Calculated properties

La3ScSb5 (P63/mcm) by r²SCAN+rVV10 -> R at λ = 450 nm 49 %, R at λ = 550 nm 48 %, R at λ = 633 nm 48 %, R at λ = 650 nm 49 %
intermetallic Sc2RuCuGa4 (Amm2), Mössbauer signal from 99Ru nuclei by DFT (r2SCAN) -> isomer shift at Ru nuclei with respect to a metallic Ru absorber -0.29 mm/s, e²qQ for Ru -0.20 mm/s, ruthenium electric field gradient (V_zz) -2.58 ×10²¹ V/m², η of the EFG at Ru 0.41
Gd2VZnAs2O2 (P-4m2), 155Gd Mössbauer spectrum by DFT (r2SCAN) -> e²qQ for Gd 6.25 mm/s, gadolinium electric field gradient (V_zz) 14.2 ×10²¹ V/m²
BaGa2Se4 (Cccm), Er on Ba's site, in the growth that favours it most by r²SCAN+rVV10 with HSE06 band edges -> energy of formation for net charge +1 with the electron chemical potential at the VBM -0.60 eV, energy of formation for net charge 0 with the electron chemical potential at the VBM 2.15 eV